DFT results

r2SCAN+rVV10 gives ordered Ba0.5Ca0.5I2 (P2/c) a unit cell volume of 520.4 Å³ and a number of atoms in the cell of 12.

PET-OMAD-S (machine-learned potential) gives the niobium molybdenum nitride NbMoN2 (P-3m1) a cell volume V of 40.79 Å³ and a number of formula units Z of 1.

PET-MAD-S 1.6 (machine-learned potential) predicts that BAl2N3 (I-4m2) has a volume of the conventional unit cell of 105.7 Å³ and a number of formula units Z of 2.

DFT-PBEsol gives LaNiO6Br (P312) (remark: not the ground state; doubtful: two programs disagree under PBEsol) a cell volume of 112.8 Å³ and a number of formula units Z of 1.

HSEsol+SOC predicts that the Sc-Ni-In compound Sc4Ni3In (C2/m) has a unit cell volume (16 atoms) of 269.3 Å³.

DFT-PBEsol gives ordered Sn0.4Ge0.6 (R3m) a cell volume (hexagonal axes, 30 atoms) of 824.4 Å³.

DFT-r2SCAN gives the rubidium aluminum fluoride RbAlF4 (Pmmn) a unit cell volume (Z = 4) of 327.4 Å³ and a volume per atom of 13.64 Å³.

DFT-PBE gives HgMg3Zn2S4Se2 (Cm) a unit cell volume of 571.5 Å³, a number of formula units Z of 2 and a volume per atom of 23.81 Å³.

DFT-r2SCAN predicts that the Y-Co-Ga compound Y2Co2Ga (C2/c) has a unit cell volume (20 atoms) of 367.0 Å³.

MACE-MPA-0 (machine-learned potential) gives PtCo2NiGe2 (Pmm2) a cell volume V (Z = 1) of 79.19 Å³ and a volume per atom of 13.20 Å³.

DFT-PBEsol gives Pd5Pt3Ge4Si4 (Pm) a cell volume of 245.4 Å³ and a number of formula units Z of 1.

rev-vdW-DF2 gives graphite (C) (P63/mmc) a conventional cell volume (4 atoms) of 34.82 Å³.

r2SCAN+D3 predicts that emplectite BiCuS2 has a unit cell volume (16 atoms) of 343.8 Å³ and a volume per atom of 21.49 Å³.

OFR2 gives the La-Ag-Al compound La2AgAl7 (P-4m2) a unit cell volume (Z = 1) of 207.0 Å³.

DFT-r2SCAN gives the Li-Rh-Zn compound Li2RhZn (F-43m) a volume of the unit cell (Z = 4) of 209.8 Å³.

DFT-r2SCAN gives the indium gallium phosphide In5Ga3P8 (C2/m) a unit cell volume of 616.4 Å³ and a number of formula units Z of 2.

DFT-PBEsol gives the Ag-Al compound AgAl4 (R-3m) a unit cell volume (hexagonal axes, Z = 3) of 243.1 Å³.

DFT-r2SCAN gives V5Se2S6 (C2/m) a unit cell volume of 474.8 Å³ and a number of formula units Z of 2.

DFT-PBEsol predicts that the chromium gallium carbide Cr3GaC2 (P63/mmc) has a unit-cell volume of 120.4 Å³ and a number of formula units Z of 2.

MACE-MPA-0 (machine-learned potential) predicts that the Au-Ag-Pd compound Au2AgPd (P-6m2) has a volume of the conventional unit cell of 69.39 Å³, a number of formula units Z of 1 and a volume per atom of 17.35 Å³.

HSEsol predicts that the tantalum arsenide TaAs (R3m) has a unit-cell volume (hexagonal axes) of 204.3 Å³ and a number of formula units Z of 6.

MACE-MPA-0 (machine-learned potential) gives Pd7Sn (Fm-3m) a conventional cell volume of 514.4 Å³ and a number of atoms in the cell of 32.

MACE-MPA-0 (machine-learned potential) predicts that NiAs-type AuSn has a volume of the unit cell (Z = 2) of 95.39 Å³.

r2SCAN+rVV10 predicts that the Pd-Pt compound Pd5Pt2 (C2/m) has a unit cell volume of 207.8 Å³ and a number of atoms in the cell of 14.